Computed values

At the r²SCAN level, PdSi3P4 (space group I-42m, tetragonal) (remark: signs depend on the cell's orientation) shows a r41^ion of 0.19 pm/V and a r63^ion of -0.42 pm/V.